Pb3In4O12 (P-1) / HSE06 / computed smallest valence-to-conduction band separation at the same k-point: 1.48 eV
La3Co2Ga2 (Immm) / r²SCAN + spin-orbit coupling / magnetocrystalline anisotropy constant: 0.22 MJ/m³ / magnetocrystalline anisotropy energy: 0.11 meV per magnetic atom
CsTlGa2I8 (P-3) / r²SCAN+rVV10 / E above hull: 24 meV per atom / atomization energy per atom: 2.56 eV per atom / calculated density: 4.66 g cm⁻³ / energy of formation including the spin-orbit interaction: -0.798 eV per atom
CdTa2O6 (Pnma) / r²SCAN / formation energy: -2.74 eV per atom
RbAl2F7 (P2/m) / r²SCAN + spin-orbit coupling / spin-orbit-induced spin splitting in the valence band: 0.00 meV / VB spin-splitting coefficient α: 0.00 eV Å / spin splitting of the conduction band: 0.00 meV / spin-splitting parameter α of the conduction band: 0.00 eV Å
ullmannite NiSbS / r²SCAN / orbital-resolved DOS at EF for Ni 3d (eV⁻¹ per Ni atom): 0.65 / orbital-resolved DOS at EF for Sb 5s (eV⁻¹ per Sb atom): 0.084 / orbital-resolved DOS at EF for Sb 5p (eV⁻¹ per Sb atom): 0.16 / orbital-resolved DOS at EF for S 3p (eV⁻¹ per S atom): 0.26
YZr2N3 (P4/nmm), (110) surface / r²SCAN / surface energy per unit area: 1.29 J/m2
BiGaS3 (Ama2) / r²SCAN+rVV10 (remark: elastically unstable) / calculated density: 4.87 g cm⁻³
amorphous Si64Al31Sc5 oxide / HSE06 (remark: a learned potential made the glass) / computed bandgap with tail states: 5.491 eV
Cr4Sb2P3 (Pmn21) / r²SCAN+rVV10 / magnetization M: 0.34 Bohr magnetons per atom
CdSb2S4 (C2/m) / r²SCAN+rVV10 / formation energy: -0.44 eV per atom
BaCo2(P2O7)2 (P-1) / r²SCAN+U / n(O 2p) per atom summed over filled states: 5.1 / occupied O 2p band center relative to the valence band maximum: -2.86 eV